GeC11 (P-6m2) was studied in GFN1-xTB (tight binding), where its cell volume equals 126.9 Å³ and its number of atoms in the cell equals 12. Be2B2O5 (C2/c) was studied in DFT-r2SCAN, where its cell volume equals 295.9 Å³, its number of atoms in the cell equals 36 and its volume per atom equals 8.220 Å³. Within PET-OMat-S (machine-learned potential), GaN (P6_3/mmc) is found to have a cell volume of 46.48 Å³ and a number of atoms in the cell of 4. TiIrCuGa (F-43m) was studied in DFT (LDA), where its cell volume (Z = 4) equals 215.9 Å³. Within r²SCAN+rVV10, HfTi2N2 (Immm) is found to have a cell volume (10 atoms) of 122.2 Å³. Ti3B (Pmn2_1) was studied in DFT-r2SCAN, where its cell volume equals 1118 Å³, its number of atoms in the cell equals 80 and its volume per atom equals 13.98 Å³. SrPbBr4 (I41/amd) was studied in r²SCAN+rVV10, where its cell volume equals 788.2 Å³ and its number of formula units Z equals 4. Within DFT-r2SCAN, Na9Li16Lu6Ir5 (P4mm) is found to have a cell volume (72 atoms) of 1722 Å³. Within DFT-PBEsol, GdCuO2 (R-3m) is found to have a cell volume (hexagonal axes, Z = 3) of 188.3 Å³ and a volume per atom of 15.70 Å³. Within DFT-HSE06, TaZrCrMo3 (R3m) is found to have a cell volume (hexagonal axes) of 298.6 Å³ and a number of atoms in the cell of 18. CoNiGe (P3m1) was studied in PET-OMat-S (machine-learned potential), where its cell volume equals 70.13 Å³ and its number of formula units Z equals 2. Within r²SCAN+rVV10, CsSnTe2 (C2/m) is found to have a cell volume of 1369 Å³ and a number of formula units Z of 8. Within DFT-r2SCAN, ordered InAs0.5Sb0.5 (F-43m) is found to have a cell volume (64 atoms) of 2038 Å³ and a volume per atom of 31.85 Å³. Within DFT (LDA), Se (Pm-3m) is found to have a cell volume (1 atom) of 21.39 Å³. Within PET-MAD-S 1.6 (machine-learned potential), Hf4GaGeSi2 (P-6m2) is found to have a cell volume of 157.3 Å³, a number of atoms in the cell of 8 and a volume per atom of 19.67 Å³. Ge2S3Te (P3m1) was studied in r²SCAN+rVV10, where its cell volume (6 atoms) equals 130.4 Å³ and its volume per atom equals 21.73 Å³.